Simulation summary

Q: What does r²SCAN give for Sr3V2S8 [R-3m]?
A: The ab-plane effective electron mass is 2.1 mₑ and the electron effective mass along [001] is 2.7 mₑ.